PbSnSTe (R3m, no. 160) | PET-MAD-S 1.6 (machine-learned potential) | unit cell volume (hexagonal axes): 356.2 Å³ | number of atoms in the cell: 12 | volume per atom: 29.68 Å³
Li2ZnGeS4 (I-42m) | r²SCAN | unit cell volume (16 atoms): 315.0 Å³
Fe3AlC (R-3m, no. 166) | r²SCAN | unit cell volume (hexagonal axes): 166.5 Å³ | number of formula units Z: 3
BP4S3Br3 (P2_1/m, no. 11) | r2SCAN+rVV10 | unit cell volume (Z = 2): 553.7 Å³ | volume per atom: 25.17 Å³